According to r2SCAN, S15 Ta13 Zn14 (space group P-4m2, No. 115) (wavelength: 555, thickness: 200) has a smallest eigenvalue of the plasma frequency tensor of 0.00 eV, an intermediate-to-maximum principal plasma frequency ratio of 1, an optical reflectivity at a wavelength of 555 nm of 30 %, a negative of the ratio of the real to the imaginary part of the permittivity at 555 nm of 0.00, a L* of 62 and a colour coordinate a* of -3. At the r2SCAN+rVV10 level, Ti2PdBi (space group P-3m1) shows a layer exfoliation energy of 26.7 meV/Å², an exfoliation energy per atom of 58 meV per atom, an exfoliation energy E_exf referenced to a more stable stacking sequence of 27.0 meV/Å², a monolayer DOS at E_F of 0.36 per eV per atom and a single-layer work function Φ of 4.50 eV. At the r2SCAN+rVV10 level, a film of cubic LaS(100) on orthorhombic CuSbS2(001) (remark: this method failed a lab check: work of separation) shows a separation work of 1.71 J m⁻². According to PBE+D3, spinel CoCr2O4 (remark: D3 may have made this false) has an optical permittivity ε_opt of 11.3.